According to WC, TiTa$_2$W$_3$ (space group Amm2, No. 38) has a density of electronic states g(E) within roughly 0.2 eV on either side of the Fermi level of 0.956 states/eV per atom.